DFT results

NiSc₂O₃(O₂) (#15) was studied in r2SCAN+U, where its cell volume (32 atoms) equals 341.8 Å³.

RhCu₄Al₅ (#83) was studied in HSE06 hybrid DFT, where its cell volume equals 131.8 Å³ and its number of formula units Z equals 1.

Within r2SCAN meta-GGA, Ti₆InBi (#38) is found to have a cell volume of 296.3 Å³ and a number of formula units Z of 2.

Within PET-OMat-S (machine-learned potential), CdZnS2 (P-4m2) is found to have a cell volume of 92.09 Å³ and a number of atoms in the cell of 4.

IrCu (#166) was studied in HSE06 hybrid DFT, where its cell volume (hexagonal axes) equals 78.94 Å³ and its number of atoms in the cell equals 6.

B2 AuZn (Pm-3m) was studied in r2SCAN meta-GGA, where its cell volume (Z = 1) equals 31.28 Å³.

Within vdW-DF3-opt2, CoP₂ (#14) is found to have a cell volume (Z = 4) of 155.8 Å³ and a volume per atom of 12.98 Å³.

Within MACE-MPA-0 (machine-learned potential), RuNi₃Ge₂Si₂ (#6) is found to have a cell volume (8 atoms) of 106.7 Å³.

Al3S2 (R-3m) was studied in HSE06 hybrid DFT, where its cell volume (hexagonal axes) equals 253.9 Å³, its number of formula units Z equals 3 and its volume per atom equals 16.93 Å³.

CaSrSeTe (R3m) was studied in PET-MAD-S 1.6 (machine-learned potential), where its cell volume (hexagonal axes, 12 atoms) equals 378.8 Å³.

Within r2SCAN meta-GGA, Cu₂PSe₃ (#44) is found to have a cell volume of 246.1 Å³, a number of atoms in the cell of 12 and a volume per atom of 20.51 Å³.

B₄N₃Sb (#187) was studied in DFT-LDA, where its cell volume (Z = 1) equals 97.03 Å³.

Within optB86b-vdW, Pd₃Se₄Cl₂ (#12) is found to have a cell volume of 394.9 Å³, a number of atoms in the cell of 18 and a volume per atom of 21.94 Å³.

LaMgPd₂Zn (#119) was studied in r2SCAN meta-GGA, where its cell volume (Z = 2) equals 202.5 Å³.

Within DFT (PBEsol), Sn₂PbZrO₆ (#225) is found to have a cell volume of 579.4 Å³ and a number of atoms in the cell of 40.

Within MACE-MPA-0 (machine-learned potential), Ba2RuZnO6 (Fm-3m) (remark: not the ground state) is found to have a cell volume (Z = 4) of 550.2 Å³.

Within r2SCAN meta-GGA, Ti₃W₂SbAs₉ (#12) is found to have a cell volume (60 atoms) of 1073 Å³ and a volume per atom of 17.88 Å³.

Within r2SCAN meta-GGA, Ni2In3Sn (Pn-3m) is found to have a cell volume of 234.7 Å³ and a number of atoms in the cell of 12.

Within HISS, GaInSb₂Te₆ (#44) is found to have a cell volume (20 atoms) of 599.8 Å³.

Pt₂Zn (#139) was studied in r2SCAN meta-GGA, where its cell volume (Z = 2) equals 87.12 Å³.

TlPb₃Te₄ (#221) was studied in r2SCAN meta-GGA, where its cell volume equals 275.4 Å³, its number of atoms in the cell equals 8 and its volume per atom equals 34.43 Å³.

Within r2SCAN meta-GGA, Ba₆Pd₅O₁₅ (#155) is found to have a cell volume (hexagonal axes) of 1195 Å³ and a number of formula units Z of 3.

Within DFT (PBE), Sr2TiSnO6 (Fm-3m) is found to have a cell volume of 520.6 Å³, a number of formula units Z of 4 and a volume per atom of 13.02 Å³.

Within r2SCAN+rVV10, Pt3S2 (Immm) is found to have a cell volume of 174.6 Å³ and a number of atoms in the cell of 10.